Computed values

Task: estimate the r²SCAN result for Ga3Zn3La in P21/m.
Answer: interband imaginary permittivity ε″ at 3 eV 20 and interband imaginary permittivity ε″ at 5 eV 6.1